Simulation summary

In2SnO5 in Cmcm, electrons / HSE06 + SOC / 600 K Seebeck coefficient when doped to 1e+18 carriers per cubic centimeter: -403 μV K⁻¹ / 600 K Seebeck coefficient when doped to 1e+19 carriers per cubic centimeter: -213 μV K⁻¹ / 600 K Seebeck coefficient when doped to 1e+20 carriers per cubic centimeter: -69 μV K⁻¹
Bi3AlO6 in Cmc21, electrons / r²SCAN + SOC / 600 K Seebeck coefficient when doped to 1e+18 carriers per cubic centimeter: -692 μV K⁻¹ / 600 K Seebeck coefficient when doped to 1e+19 carriers per cubic centimeter: -493 μV K⁻¹ / 600 K Seebeck coefficient when doped to 1e+20 carriers per cubic centimeter: -296 μV K⁻¹ / 600 K Seebeck coefficient when doped to 1e+21 carriers per cubic centimeter: -107 μV K⁻¹
Ca3AsBr3 in Pm-3m, holes / HSE06 + SOC / 600 K Seebeck coefficient when doped to 1e+18 carriers per cubic centimeter: 553 μV K⁻¹ / 600 K Seebeck coefficient when doped to 1e+19 carriers per cubic centimeter: 356 μV K⁻¹ / 600 K Seebeck coefficient when doped to 1e+20 carriers per cubic centimeter: 176 μV K⁻¹ / 600 K Seebeck coefficient when doped to 1e+21 carriers per cubic centimeter: 74 μV K⁻¹
monoclinic NaAsS$_{2}$ in P2$_{1}$/c, n-type carriers / r²SCAN + SOC / 600 K Seebeck coefficient when doped to 1e+18 carriers per cubic centimeter: -585 μV K⁻¹ / 600 K Seebeck coefficient when doped to 1e+19 carriers per cubic centimeter: -388 μV K⁻¹ / 600 K Seebeck coefficient when doped to 1e+20 carriers per cubic centimeter: -200 μV K⁻¹ / 600 K Seebeck coefficient when doped to 1e+21 carriers per cubic centimeter: -60 μV K⁻¹
ZrAl3-type Pd3Tl in I4/mmm, electrons / r²SCAN + SOC (remark: The undoped crystal's own electrons and holes change the coefficient by 10 μV/K or more up to 10²¹ per cm³ at 300 K, up to 10²¹ at 600 K and up to 10²¹ at 900 K, and the second set's often at heavier doping and lower temperature too. Those values, of which some even have their sign reversed, hang on the overlap, and on giving electrons and holes the same relaxation time) / 600 K Seebeck coefficient when doped to 1e+18 carriers per cubic centimeter: 3 μV K⁻¹ / 600 K Seebeck coefficient when doped to 1e+19 carriers per cubic centimeter: 3 μV K⁻¹ / 600 K Seebeck coefficient when doped to 1e+20 carriers per cubic centimeter: 2 μV K⁻¹ / 600 K Seebeck coefficient when doped to 1e+21 carriers per cubic centimeter: -9 μV K⁻¹
tetragonal Hf$_{2}$FePdSb$_{2}$ in I-42d, n-type carriers / HSE06 + SOC / 600 K Seebeck coefficient when doped to 1e+18 carriers per cubic centimeter: -628 μV K⁻¹ / 600 K Seebeck coefficient when doped to 1e+19 carriers per cubic centimeter: -430 μV K⁻¹ / 600 K Seebeck coefficient when doped to 1e+20 carriers per cubic centimeter: -241 μV K⁻¹ / 600 K Seebeck coefficient when doped to 1e+21 carriers per cubic centimeter: -105 μV K⁻¹
monoclinic Cu$_{2}$In$_{2}$TeS$_{3}$ in C2, n-type carriers / r²SCAN + SOC (remark: The undoped crystal's own electrons and holes change the coefficient by 10 μV/K or more up to 10¹⁸ per cm³ at 600 K and up to 10¹⁹ at 900 K, and the second set's often at heavier doping and lower temperature too. Those values hang on the gap, and on giving electrons and holes the same relaxation time. r2SCAN usually makes a gap too narrow. HSE06 gives these bands a gap of 1.01 eV) / 600 K Seebeck coefficient when doped to 1e+18 carriers per cubic centimeter: -223 μV K⁻¹ / 600 K Seebeck coefficient when doped to 1e+19 carriers per cubic centimeter: -124 μV K⁻¹ / 600 K Seebeck coefficient when doped to 1e+20 carriers per cubic centimeter: -49 μV K⁻¹
Li3AlN2 in Ia-3, electrons / HSE06 + SOC / 600 K Seebeck coefficient when doped to 1e+18 carriers per cubic centimeter: -558 μV K⁻¹ / 600 K Seebeck coefficient when doped to 1e+19 carriers per cubic centimeter: -361 μV K⁻¹ / 600 K Seebeck coefficient when doped to 1e+20 carriers per cubic centimeter: -176 μV K⁻¹ / 600 K Seebeck coefficient when doped to 1e+21 carriers per cubic centimeter: -51 μV K⁻¹
orthorhombic SrBi$_{2}$Ta$_{2}$O$_{9}$ in Cmc2$_{1}$, p-type conduction / r²SCAN + SOC / 600 K Seebeck coefficient when doped to 1e+18 carriers per cubic centimeter: 825 μV K⁻¹ / 600 K Seebeck coefficient when doped to 1e+19 carriers per cubic centimeter: 627 μV K⁻¹ / 600 K Seebeck coefficient when doped to 1e+20 carriers per cubic centimeter: 428 μV K⁻¹ / 600 K Seebeck coefficient when doped to 1e+21 carriers per cubic centimeter: 230 μV K⁻¹
X2-Y$_{2}$SiO$_{5}$ in C2/c, p-type conduction / HSE06 + SOC / 600 K Seebeck coefficient when doped to 1e+18 carriers per cubic centimeter: 754 μV K⁻¹ / 600 K Seebeck coefficient when doped to 1e+19 carriers per cubic centimeter: 556 μV K⁻¹ / 600 K Seebeck coefficient when doped to 1e+20 carriers per cubic centimeter: 357 μV K⁻¹ / 600 K Seebeck coefficient when doped to 1e+21 carriers per cubic centimeter: 152 μV K⁻¹
monoclinic CuNbO$_{3}$ in C2/m, n-type carriers / HSE06 + SOC / 600 K Seebeck coefficient when doped to 1e+18 carriers per cubic centimeter: -764 μV K⁻¹ / 600 K Seebeck coefficient when doped to 1e+19 carriers per cubic centimeter: -566 μV K⁻¹ / 600 K Seebeck coefficient when doped to 1e+20 carriers per cubic centimeter: -367 μV K⁻¹ / 600 K Seebeck coefficient when doped to 1e+21 carriers per cubic centimeter: -160 μV K⁻¹
SrPt4P6 in C2/c, holes / r²SCAN + SOC (remark: The undoped crystal's own electrons and holes change the coefficient by 10 μV/K or more up to 10¹⁸ per cm³ at 600 K and up to 10¹⁹ at 900 K, and the second set's often at heavier doping and lower temperature too. Those values, of which some even have their sign reversed, hang on the gap, and on giving electrons and holes the same relaxation time. r2SCAN usually makes a gap too narrow. HSE06 gives these bands a gap of 0.84 eV) / 600 K Seebeck coefficient when doped to 1e+18 carriers per cubic centimeter: 485 μV K⁻¹ / 600 K Seebeck coefficient when doped to 1e+19 carriers per cubic centimeter: 453 μV K⁻¹ / 600 K Seebeck coefficient when doped to 1e+20 carriers per cubic centimeter: 260 μV K⁻¹ / 600 K Seebeck coefficient when doped to 1e+21 carriers per cubic centimeter: 91 μV K⁻¹
NaNb3O8 in Ibam, electrons / r²SCAN + SOC / 600 K Seebeck coefficient when doped to 1e+18 carriers per cubic centimeter: -680 μV K⁻¹ / 600 K Seebeck coefficient when doped to 1e+19 carriers per cubic centimeter: -482 μV K⁻¹ / 600 K Seebeck coefficient when doped to 1e+20 carriers per cubic centimeter: -285 μV K⁻¹ / 600 K Seebeck coefficient when doped to 1e+21 carriers per cubic centimeter: -106 μV K⁻¹
tetragonal NaPdPS$_{4}$ in I4/mcm, n-type carriers / r²SCAN + SOC / 600 K Seebeck coefficient when doped to 1e+18 carriers per cubic centimeter: -643 μV K⁻¹ / 600 K Seebeck coefficient when doped to 1e+19 carriers per cubic centimeter: -445 μV K⁻¹ / 600 K Seebeck coefficient when doped to 1e+20 carriers per cubic centimeter: -253 μV K⁻¹ / 600 K Seebeck coefficient when doped to 1e+21 carriers per cubic centimeter: -88 μV K⁻¹
Ca5Si2N6 in C2/c, electrons / HSE06 + SOC / 600 K Seebeck coefficient when doped to 1e+18 carriers per cubic centimeter: -490 μV K⁻¹ / 600 K Seebeck coefficient when doped to 1e+19 carriers per cubic centimeter: -295 μV K⁻¹ / 600 K Seebeck coefficient when doped to 1e+20 carriers per cubic centimeter: -133 μV K⁻¹ / 600 K Seebeck coefficient when doped to 1e+21 carriers per cubic centimeter: -65 μV K⁻¹
monoclinic Cu$_{2}$CdSiTe$_{2}$S$_{2}$ in C2, p-type conduction / HSE06 + SOC / 600 K Seebeck coefficient when doped to 1e+18 carriers per cubic centimeter: 553 μV K⁻¹ / 600 K Seebeck coefficient when doped to 1e+19 carriers per cubic centimeter: 361 μV K⁻¹ / 600 K Seebeck coefficient when doped to 1e+20 carriers per cubic centimeter: 205 μV K⁻¹ / 600 K Seebeck coefficient when doped to 1e+21 carriers per cubic centimeter: 114 μV K⁻¹
columbite-type MgV$_{2}$O$_{6}$ in Pbcn, n-type carriers / HSE06 + SOC / 600 K Seebeck coefficient when doped to 1e+18 carriers per cubic centimeter: -802 μV K⁻¹ / 600 K Seebeck coefficient when doped to 1e+19 carriers per cubic centimeter: -603 μV K⁻¹ / 600 K Seebeck coefficient when doped to 1e+20 carriers per cubic centimeter: -406 μV K⁻¹ / 600 K Seebeck coefficient when doped to 1e+21 carriers per cubic centimeter: -212 μV K⁻¹
orthorhombic BaVO$_{3}$Cl in Pnma, n-type carriers / HSE06 + SOC / 600 K Seebeck coefficient when doped to 1e+18 carriers per cubic centimeter: -716 μV K⁻¹ / 600 K Seebeck coefficient when doped to 1e+19 carriers per cubic centimeter: -517 μV K⁻¹ / 600 K Seebeck coefficient when doped to 1e+20 carriers per cubic centimeter: -320 μV K⁻¹ / 600 K Seebeck coefficient when doped to 1e+21 carriers per cubic centimeter: -129 μV K⁻¹
rhombohedral Ag$_{4}$Bi$_{3}$InS$_{8}$ in R-3m, n-type carriers / HSE06 + SOC / 600 K Seebeck coefficient when doped to 1e+18 carriers per cubic centimeter: 13 μV K⁻¹ / 600 K Seebeck coefficient when doped to 1e+19 carriers per cubic centimeter: -60 μV K⁻¹ / 600 K Seebeck coefficient when doped to 1e+20 carriers per cubic centimeter: -61 μV K⁻¹
CaTiF6 in Fm-3m, holes / r²SCAN + SOC (remark: The holes are so heavy that they may hop rather than move in bands, which the calculation assumes) / 600 K Seebeck coefficient when doped to 1e+18 carriers per cubic centimeter: 882 μV K⁻¹ / 600 K Seebeck coefficient when doped to 1e+19 carriers per cubic centimeter: 684 μV K⁻¹ / 600 K Seebeck coefficient when doped to 1e+20 carriers per cubic centimeter: 486 μV K⁻¹ / 600 K Seebeck coefficient when doped to 1e+21 carriers per cubic centimeter: 286 μV K⁻¹
orthorhombic Ag$_{2}$SnSiS$_{4}$ in Pmn2$_{1}$, p-type conduction / r²SCAN + SOC / 600 K Seebeck coefficient when doped to 1e+18 carriers per cubic centimeter: 690 μV K⁻¹ / 600 K Seebeck coefficient when doped to 1e+19 carriers per cubic centimeter: 491 μV K⁻¹ / 600 K Seebeck coefficient when doped to 1e+20 carriers per cubic centimeter: 295 μV K⁻¹ / 600 K Seebeck coefficient when doped to 1e+21 carriers per cubic centimeter: 112 μV K⁻¹
monoclinic HfSn(PO$_{4}$)$_{2}$ in C2/m, p-type conduction / r²SCAN + SOC / 600 K Seebeck coefficient when doped to 1e+18 carriers per cubic centimeter: 725 μV K⁻¹ / 600 K Seebeck coefficient when doped to 1e+19 carriers per cubic centimeter: 527 μV K⁻¹ / 600 K Seebeck coefficient when doped to 1e+20 carriers per cubic centimeter: 331 μV K⁻¹ / 600 K Seebeck coefficient when doped to 1e+21 carriers per cubic centimeter: 146 μV K⁻¹
monoclinic Ga$_{2}$TeSe$_{2}$ in Cc, n-type carriers / r²SCAN + SOC / 600 K Seebeck coefficient when doped to 1e+18 carriers per cubic centimeter: -539 μV K⁻¹ / 600 K Seebeck coefficient when doped to 1e+19 carriers per cubic centimeter: -346 μV K⁻¹ / 600 K Seebeck coefficient when doped to 1e+20 carriers per cubic centimeter: -190 μV K⁻¹ / 600 K Seebeck coefficient when doped to 1e+21 carriers per cubic centimeter: -107 μV K⁻¹
hexagonal SmAuSn in P6$_{3}$mc, p-type conduction / r²SCAN + SOC (remark: The undoped crystal's own electrons and holes change the coefficient by 10 μV/K or more up to 10²⁰ per cm³ at 300 K, up to 10²⁰ at 600 K and up to 10²⁰ at 900 K, and the second set's often at heavier doping and lower temperature too. Those values, of which some even have their sign reversed, hang on the overlap, and on giving electrons and holes the same relaxation time. r2SCAN can close a real gap. In the DFT code and without spin-orbit coupling, HSE06 gives these bands no gap) / 600 K Seebeck coefficient when doped to 1e+18 carriers per cubic centimeter: -19 μV K⁻¹ / 600 K Seebeck coefficient when doped to 1e+19 carriers per cubic centimeter: -18 μV K⁻¹ / 600 K Seebeck coefficient when doped to 1e+20 carriers per cubic centimeter: -9 μV K⁻¹ / 600 K Seebeck coefficient when doped to 1e+21 carriers per cubic centimeter: 12 μV K⁻¹
monoclinic Al$_{4}$SiO$_{8}$ in C2/m, p-type conduction / HSE06 + SOC (remark: The holes are so heavy that they may hop rather than move in bands, which the calculation assumes) / 600 K Seebeck coefficient when doped to 1e+18 carriers per cubic centimeter: 771 μV K⁻¹ / 600 K Seebeck coefficient when doped to 1e+19 carriers per cubic centimeter: 573 μV K⁻¹ / 600 K Seebeck coefficient when doped to 1e+20 carriers per cubic centimeter: 375 μV K⁻¹ / 600 K Seebeck coefficient when doped to 1e+21 carriers per cubic centimeter: 177 μV K⁻¹
orthorhombic TiSn$_{3}$O$_{8}$ in Immm, p-type conduction / r²SCAN + SOC / 600 K Seebeck coefficient when doped to 1e+18 carriers per cubic centimeter: 649 μV K⁻¹ / 600 K Seebeck coefficient when doped to 1e+19 carriers per cubic centimeter: 451 μV K⁻¹ / 600 K Seebeck coefficient when doped to 1e+20 carriers per cubic centimeter: 258 μV K⁻¹ / 600 K Seebeck coefficient when doped to 1e+21 carriers per cubic centimeter: 100 μV K⁻¹
ReTe2 in P-1, electrons / HSE06 + SOC / 600 K Seebeck coefficient when doped to 1e+18 carriers per cubic centimeter: -662 μV K⁻¹ / 600 K Seebeck coefficient when doped to 1e+19 carriers per cubic centimeter: -483 μV K⁻¹ / 600 K Seebeck coefficient when doped to 1e+20 carriers per cubic centimeter: -288 μV K⁻¹ / 600 K Seebeck coefficient when doped to 1e+21 carriers per cubic centimeter: -110 μV K⁻¹
rhombohedral HfZnPN in R-3m, p-type conduction / HSE06 + SOC / 600 K Seebeck coefficient when doped to 1e+18 carriers per cubic centimeter: 537 μV K⁻¹ / 600 K Seebeck coefficient when doped to 1e+19 carriers per cubic centimeter: 345 μV K⁻¹ / 600 K Seebeck coefficient when doped to 1e+20 carriers per cubic centimeter: 172 μV K⁻¹ / 600 K Seebeck coefficient when doped to 1e+21 carriers per cubic centimeter: 37 μV K⁻¹
orthorhombic BaAg$_{2}$SiSe$_{4}$ in I222, p-type conduction / r²SCAN + SOC (remark: The undoped crystal's own electrons and holes change the coefficient by 10 μV/K or more up to 10¹⁸ per cm³ at 900 K, and the second set's often at heavier doping and lower temperature too. Those values hang on the gap, and on giving electrons and holes the same relaxation time. r2SCAN usually makes a gap too narrow. HSE06 gives these bands a gap of 1.23 eV) / 600 K Seebeck coefficient when doped to 1e+18 carriers per cubic centimeter: 460 μV K⁻¹ / 600 K Seebeck coefficient when doped to 1e+19 carriers per cubic centimeter: 266 μV K⁻¹ / 600 K Seebeck coefficient when doped to 1e+20 carriers per cubic centimeter: 103 μV K⁻¹
HgCdTe2 in Cm, electrons / r²SCAN + SOC (remark: The undoped crystal's own electrons and holes change the coefficient by 10 μV/K or more up to 10¹⁸ per cm³ at 600 K and up to 10¹⁸ at 900 K, and the second set's often at heavier doping and lower temperature too. Those values hang on the gap, and on giving electrons and holes the same relaxation time. r2SCAN usually makes a gap too narrow. HSE06 gives these bands a gap of 0.46 eV) / 600 K Seebeck coefficient when doped to 1e+18 carriers per cubic centimeter: -113 μV K⁻¹ / 600 K Seebeck coefficient when doped to 1e+19 carriers per cubic centimeter: -77 μV K⁻¹
RbBiSiS4 in P21/c, electrons / HSE06 + SOC / 600 K Seebeck coefficient when doped to 1e+18 carriers per cubic centimeter: -619 μV K⁻¹ / 600 K Seebeck coefficient when doped to 1e+19 carriers per cubic centimeter: -421 μV K⁻¹ / 600 K Seebeck coefficient when doped to 1e+20 carriers per cubic centimeter: -225 μV K⁻¹ / 600 K Seebeck coefficient when doped to 1e+21 carriers per cubic centimeter: -55 μV K⁻¹
monoclinic SrMgB$_{2}$O$_{5}$ in P2$_{1}$/c, n-type carriers / r²SCAN + SOC / 600 K Seebeck coefficient when doped to 1e+18 carriers per cubic centimeter: -496 μV K⁻¹ / 600 K Seebeck coefficient when doped to 1e+19 carriers per cubic centimeter: -300 μV K⁻¹ / 600 K Seebeck coefficient when doped to 1e+20 carriers per cubic centimeter: -126 μV K⁻¹